Computed values

Within HSE06 hybrid DFT, wurtzite CdTe (space group P6_3mc) is found to have a volume of the conventional unit cell (Z = 2) of 141.4 Å³.
MgTl2SiSe4 (space group I-42m) was studied in SCAN, where its volume of the conventional unit cell (16 atoms) equals 427.8 Å³.
Within r2SCAN meta-GGA, Sr2La4Al6O16(O2) (space group Pm) is found to have a volume of the conventional unit cell of 335.4 Å³ and a number of atoms in the cell of 30.
Within DFT-LDA, HfSe2Cl2 (space group P-1) is found to have a volume of the conventional unit cell (Z = 2) of 233.3 Å³.
half-Heusler LaPdBi was studied in PBE+D3, where its volume of the conventional unit cell equals 323.2 Å³, its number of formula units Z equals 4 and its volume per atom equals 26.93 Å³.
Cd4S3Se (space group Pmn21) was studied in Stillinger-Weber (force field), where its volume of the conventional unit cell equals 408.4 Å³, its number of atoms in the cell equals 16 and its volume per atom equals 25.52 Å³.
Ta2Hf3CrN6 (space group C2/m) was studied in r2SCAN meta-GGA, where its volume of the conventional unit cell equals 263.5 Å³ and its number of formula units Z equals 2.
Li3Zn (space group I4/mmm) was studied in r2SCAN meta-GGA, where its volume of the conventional unit cell equals 130.9 Å³ and its number of atoms in the cell equals 8.